Compound; Space group; System; Theory; Remark; Result
Y2Au2Bi; P4/mbm; -; r2SCAN+rVV10; -; "electrons per atom (filled shells, Bi 6p) 3.7; band centre from the Fermi level (filled shells, Bi 6p) -2.98 eV"
trigonal HfAs2O6F2; No. 164; -; rVV10; -; volume 15.0 Å³ per atom
PtS2Cl6; P-1; at 4 GPa; HSE06+D3(BJ); -; calculated band gap 2.98 eV
hexagonal Ag3F4; No. 176; -; r2SCAN; -; "electrons per atom (filled shells, Ag 4d) 9.7; band centre from the Fermi level (filled shells, Ag 4d) -1.96 eV; electrons per atom (filled shells, F 2p) 5.7; band centre from the Fermi level (filled shells, F 2p) -4.15 eV"
tetragonal TiVRh6; No. 123; -; r2SCAN; -; "field gradient Vzz (Ti) 0.15 ×10²¹ V/m²; field gradient's asymmetry (Ti) 0.00; quadrupole coupling size (Ti) 0.910 MHz; highest NQR line (Ti) 0.195 MHz; field gradient Vzz (V) -0.05 ×10²¹ V/m²; field gradient's asymmetry (V) 0.00"
Ge6S3SeTe2; P1; As substituting for Te (site 1 of 2), 1 in 4; AM05; doubtful: it includes the strain energy of another functional's geometry; substitution energy 0.30 eV
tetragonal Ti2In3; No. 83; -; PET-OMat-S (machine-learned potential); -; "elastic constant C44 60.26 GPa; Poisson's ratio (Hill average) 0.275; longitudinal speed of sound in a polycrystal 4.455 km/s; transverse speed of sound in a polycrystal 2.482 km/s; elastic Debye temperature 302.5 K"
orthorhombic Ag2ZnSnTe2S2; No. 42; -; r2SCAN+rVV10; -; "mean phonon frequency (Ag) 75 cm-1; mean phonon frequency (Zn) 131 cm-1; mean phonon frequency (Sn) 131 cm-1; mean phonon frequency (Te) 109 cm-1; mean phonon frequency (S) 241 cm-1"
tetragonal Sr2NiN2; No. 139; -; r2SCAN; -; "quadrupole coupling size (Ni) 10.5 MHz; highest NQR line (Ni) 5.28 MHz; field gradient Vzz (N) -2.59 ×10²¹ V/m²; field gradient's asymmetry (N) 0.06; quadrupole coupling size (N) 1.28 MHz; highest NQR line (N) 0.980 MHz"
trigonal Mo2C; No. 162; dilute N(C); r2SCAN; -; "heat of solution at saturation 0.48 eV; change of volume -0.8 Å³ per solute atom"
Ra2LuNbO6; Fm-3m; -; r2SCAN; -; "energy above hull 0.0 meV/atom; cohesive energy 6.41 eV/atom; density 8.92 g/cm³; formation energy with spin-orbit coupling -3.334 eV/atom"
tetragonal MgIn4; No. 123; -; r2SCAN; -; "electrons per atom (filled shells, In 5s) 1.3; band centre from the Fermi level (filled shells, In 5s) -4.82 eV; electrons per atom (filled shells, In 5p) 2.0; band centre from the Fermi level (filled shells, In 5p) -3.49 eV"